Simulation summary

## orthorhombic CBTSe in Ama2, no. 40
perturbation theory (r2SCAN) results
high-frequency dielectric constant ε_∞ used in the AMSET calculation: 8.7

## Pb2SnGeTe4 in Cm, temperature: 600, bands: hse06, carriers: electrons, doping: 19
perturbation theory (r2SCAN) results
high-frequency dielectric constant ε_∞ used in the AMSET calculation: 29.3

## B1 magnesium selenide
perturbation theory (r2SCAN) results
high-frequency dielectric constant ε_∞ used in the AMSET calculation: 5.8